Computed values

## Hg₂Zn₃Se₂STe₂ (space group No. 1), ordered, space group P1, 54% unlike pairs
r²SCAN results
remark: doubtful: it includes the strain energy of another functional's geometry
energy per atom referenced to the Cm-ordered phase with 46% unlike pairs: 1.300 meV atom⁻¹